Calculated properties

| Compound | Space group | Theory | Remark | Total magnetic moment per formula unit [μB] |
|---|---|---|---|---|
| LaPd$_2$Sn | No. 51 | r2SCAN | - | 0.00 |
| BaBr2F | C2/c | r2SCAN+rVV10 | - | 0.00 |
| YNiF$_7$ | No. 149 | r2SCAN+U | - | 0.00 |
| Zr$_3$C$_2$N | No. 129 | r2SCAN | - | 0.00 |
| cubic barium bismuthate | No. 225 | r2SCAN | - | 0.00 |
| NiIr2F9 | P321 | r2SCAN+U | - | 1.00 |
| vacancy-ordered double perovskite cesium zirconium chloride | - | r2SCAN | - | 0.00 |
| Tb$_2$W$_2$C$_3$ | No. 12 | r2SCAN | 4f moments left out | 0.00 |
| NdZnAl | P-62m | PBEsol | another spin order may be lower | 3.77 |
| Fe3Ga | Pm-3n | PBE | - | 6.7 |
| Mg$_6$Al$_6$As$_8$S$_{15}$ | No. 10 | r2SCAN+rVV10 | - | 0.00 |
| Fe2CoNi | P2/m | r2SCAN | - | 8.07 |